Computed values

Calculations on PbIrNb (F-43m) with r2SCAN yield a cell volume V (Z = 4) of 248.7 Å³.

With PET-OMAD-S (machine-learned potential), we obtain for Ti3RuOs2 (P-3m1) a unit-cell volume (Z = 1) of 85.59 Å³.

With LDA, we obtain for SnSb2Te4 (R-3m) a volume of the unit cell (hexagonal axes, Z = 3) of 659.5 Å³ and a volume per atom of 31.40 Å³.

Calculations on Cu2Cs2Br5 (C2/m) with r2SCAN+rVV10 yield a unit cell volume of 566.8 Å³ and a number of formula units Z of 2.